Simulation summary

PBEsol gives rhombohedral V4Cr (space group R-3m, No. 166) an elastic constant C33 of 272.3 GPa, an elastic constant C44 of 74.41 GPa, a Poisson's ratio (Hill average) of 0.412, a longitudinal speed of sound in a polycrystal of 6.249 km/s, a transverse speed of sound in a polycrystal of 2.418 km/s and an elastic Debye temperature of 351.5 K.